DFT results

compound & symmetry & system & measured & method & remark & result \\
\hline
C$_{20}$H$_{18}$Br$_{2}$O$_{4}$ & P$\bar{1}$, No. 2 & - & - & r²SCAN+rVV10 & - & m*$_{DOS}$ (electrons) 1.7 m0; CB effective density of states at room temperature 5.6e+19 per cm³; energy offset of the second conduction band from the first 0.69 eV; hole mass 3.6 m0; hole density-of-states effective mass 3.8 m0; effective density of states at the valence band edge at room temperature 1.8e+20 per cm³ \\
intermetallic MnNi$_{2}$Al$_{3}$ & P4/mmm, No. 123 & - & - & r2SCAN & - & Mn local moment 3.11 μ_B \\
lead diselenite & C2/c, No. 15 & - & PbSe2O5 (monoclinic): density 5.93 g/cm³ (X-ray diffraction) & r²SCAN+rVV10 & - & theoretical density 5.55 g/cm3; energy relative to the most stable decomposition products 46 meV atom⁻¹; cohesive energy of the solid 3.83 eV/atom \\
Zn2SnTe4 & P-42m & holes & - & HSE06 with spin–orbit coupling & - & thermoelectric power (TEP) at 900 K with doping of 1e+18 per cubic centimetre -93 μV/K; thermoelectric power (TEP) at 900 K with doping of 1e+19 per cubic centimetre 44 μV/K; thermoelectric power (TEP) at 900 K with doping of 1e+20 per cubic centimetre 225 μV/K; thermoelectric power (TEP) at 900 K with doping of 1e+21 per cubic centimetre 110 μV/K \\
Fe2CrSe4 & P-1 & - & - & r2SCAN & - & single-crystal elastic constant C45 1.5 GPa; single-crystal elastic constant C46 2.6 GPa; single-crystal elastic constant C56 7.5 GPa \\
Ti$_{4}$GaSiC$_{2}$ & P$\bar{6}$m2, No. 187 & - & - & r2SCAN & - & bare plasma frequency ω$_{pl}$ 3.63 eV; RMS Fermi velocity 4.51 ×10⁵ m/s; resistivity–mean free path product (ρλ) 17.1 ×10⁻¹⁶ Ω m²; plasma frequency along the direction where it is lowest 2.99 eV; plasma frequency along the direction where it is highest 3.92 eV; electrical resistivity times electron mean free path (ρ·λ) for transport along the best axis 14.7 ×10⁻¹⁶ Ω m² \\
holmium oxychloride & P4/nmm, No. 129 & electron carriers & - & r²SCAN with spin–orbit coupling & - & thermoelectric power (TEP) at 600 K with doping of 1e+18 per cubic centimetre -617 μV/K; thermoelectric power (TEP) at 600 K with doping of 1e+19 per cubic centimetre -420 μV/K; thermoelectric power (TEP) at 600 K with doping of 1e+20 per cubic centimetre -233 μV/K; thermoelectric power (TEP) at 600 K with doping of 1e+21 per cubic centimetre -124 μV/K \\
SiN2 & Pa-3 & +2% uniaxial strain along [111] & - & LDA & - & calculated lowest direct band-gap energy E$_{dir}$ 5.569 eV \\
NbAu$_{2}$/GaAs (110) interface & - & - & - & r²SCAN with HSE06 band edges & this method failed its lab check & E$_{c}$ − E$_{F}$ at the interface 0.69 eV; E$_{F}$ − E$_{v}$ at the interface 0.53 eV \\
UNpO5 & C2/c & - & - & r2SCAN & - & energy above hull (E$_{hull}$) 38 meV atom⁻¹; cohesive energy of the solid 6.83 eV/atom; theoretical density 8.20 g/cm3; ΔE$_{f}$ with SOC -3.429 eV/atom \\
B-niobium pentoxide & - & Mo replacing Nb & - & r²SCAN with HSE06 band edges & further charges may be stable & full width at half maximum of the emission band at room temperature for hole capture at charge 0 0.62 eV \\
zirconium niobium carbide (Zr$_{5}$NbC$_{5}$) & C2/m, No. 12 & Na replacing Zr (site 1 of 3), 1 in 15 & - & HSE06 & - & energy of substitution 3.96 eV \\
scheelite-type SrZnF$_{4}$ & - & +1.5% biaxial strain in the (100) plane & - & HSE06 & - & calculated energy gap 7.53 eV \\
hafnium rhodium aluminum boride (Hf$_{2}$Rh$_{5}$AlB$_{2}$) & P4/mbm, No. 127 & - & - & r2SCAN & - & mean Bader effective charge Q$_{B}$ of Hf 1.83 e; mean Bader effective charge Q$_{B}$ of Rh -1.01 e; mean Bader effective charge Q$_{B}$ of Al 1.82 e; mean Bader effective charge Q$_{B}$ of B -0.22 e \\
Ta$_{2}$Nb$_{4}$C$_{3}$N$_{3}$ & P$\bar{3}$m1, No. 164 & S replacing N (next to 6 Ta), 1 in 12 & - & HSE06 & - & energy of substitution 2.13 eV \\
NaCu2Ta4O12 & P-4m2 & - & - & r2SCAN & - & average volume per atom 11.4 Å³ per atom \\
bismuth indium sulfide (Bi$_{2}$In$_{4}$S$_{9}$) & P2$_{1}$/m, No. 11 & - & - & G0W0 from r²SCAN (with r²SCAN's spin-orbit coupling added) & - & calculated G0W0+SOC direct band gap 2.34 eV; lowest direct bandgap relative to the fundamental bandgap (one-shot GW with spin-orbit interaction) 0.05 eV \\
calcium zinc oxide (Ca$_{5}$ZnO$_{6}$) & C2/m, No. 12 & Zn vacancy & - & r²SCAN with HSE06 band edges & - & double acceptor level (-1/-2) above E$_{v}$ 1.22 eV; double acceptor level (-1/-2) below E$_{c}$ 3.92 eV \\
niobium aluminum carbide (Nb$_{3}$Al$_{3}$C) & Fd$\bar{3}$m, No. 227 & - & - & r2SCAN & - & ħω_max 75 meV \\
amorphous C$_{0.61}$H$_{0.39}$ (1.654 g/cm3) & - & - & - & r²SCAN+rVV10 & a learned potential made the glass & c$_{v}$ (harmonic, 100 K) 0.265 kJ/(kg K); c$_{v}$ (harmonic, 150 K) 0.446 kJ/(kg K); c$_{v}$ (harmonic, 200 K) 0.631 kJ/(kg K); c$_{v}$ (harmonic, 250 K) 0.820 kJ/(kg K); c$_{v}$ (harmonic, 300 K) 1.01 kJ/(kg K); c$_{v}$ (harmonic, 400 K) 1.37 kJ/(kg K) \\
silicon ditelluride & P2$_{1}$/c, No. 14 & holes & - & r²SCAN with spin–orbit coupling & The undoped crystal's own electrons and holes change the coefficient by 10 μV/K or more up to 10¹⁸ per cm³ at 900 K, and the second set's often at heavier doping and lower temperature too. Those values hang on the gap, and on giving electrons and holes the same relaxation time. r2SCAN usually makes a gap too narrow. HSE06 gives these bands a gap of 1.17 eV & thermoelectric power (TEP) at room temperature with doping of 1e+18 per cubic centimetre 411 μV/K; thermoelectric power (TEP) at room temperature with doping of 1e+19 per cubic centimetre 223 μV/K; thermoelectric power (TEP) at room temperature with doping of 1e+20 per cubic centimetre 96 μV/K; thermoelectric power (TEP) at room temperature with doping of 1e+21 per cubic centimetre 61 μV/K \\
strontium nickel oxide (Sr$_{9}$Ni$_{3}$O$_{14}$) & Pmmm, No. 47 & - & - & r2SCAN & the magnetic order is undecided & largest site-resolved magnetic moment 0.76 μ_B; magnetic polarization J 0.07 T; absolute spin polarisation at the Fermi level 15 %; energy change from FM to the most stable non-FM ordering 0.0 meV per magnetic atom \\
potassium copper telluride (KCuTe) & - & film, in (11$\bar{2}$0) orientation,, about 11 Å thick (on the ordered crystal's own axes), with Cs for the outermost K & - & LDA & - & E$_{vac}$ − E$_{VBM}$ 3.59 eV \\
potassium thallium bromide (KTlBr$_{4}$) & I4mm, No. 107 & neutral Tl vacancy, Tl-rich & - & r²SCAN+rVV10 & - & E$_{f}$ 2.63 eV \\
C$_{8}$H$_{20}$BiCuI$_{5}$N & P$\bar{1}$, No. 2 & - & - & r²SCAN shifted to the HSE06 gap with spin–orbit coupling & - & calculated absorption onset energy minus bandgap 0.05 eV; direct absorption onset at α = 10 μm⁻¹ 2.94 eV; direct contribution to the absorption coefficient at 589 nm 0.00 per μm; limiting efficiency of a 0.5-micrometre-thick solar cell based on the direct absorption spectrum 16.6 % \\
GeAsSe & C2/m, No. 12 & freestanding sheet, 1 layer & - & r²SCAN+D3(BJ)-ATM & - & cleavage energy E$_{cl}$ 0.30 J/m2 \\
intermetallic NbWMo & P3m1, No. 156 & - & - & r2SCAN & - & average volume per atom 16.4 Å³ per atom \\
Ta5Rh4Pt & P4/mmm & (110) surface, 8.0 Å film & - & LDA & doubtful: it includes the strain energy of another functional's geometry & E$_{surf}$ 3.30 J/m2 \\
amorphous Ga$_{0.6}$Ca$_{0.4}$O$_{1.11}$N$_{0.12}$ gate dielectric on GaN & - & - & - & r²SCAN with hybrid band edges & a learned potential made the glass; this method failed a lab check: barrier for electrons & ΔE$_{c}$ (Ga$_{0.6}$Ca$_{0.4}$O$_{1.11}$N$_{0.12}$ relative to GaN) 0.623 eV \\
TbMoO4Br & P-1 & - & - & r2SCAN & - & single-crystal elastic constant C11 104 GPa; single-crystal elastic constant C12 15.8 GPa; single-crystal elastic constant C13 43.2 GPa; single-crystal elastic constant C22 129 GPa; single-crystal elastic constant C23 21.4 GPa; single-crystal elastic constant C33 119 GPa \\
intermetallic Y$_{4}$Au$_{3}$Al & Pmm2, No. 25 & - & - & r2SCAN & - & bulk modulus K 81 GPa \\
intermetallic Ba$_{4}$Bi$_{3}$ & I$\bar{4}$3d, No. 220 & - & - & r²SCAN+rVV10 & - & lightness (L*) 66; a* 3; yellowness (b*) 4; chroma C* 5 \\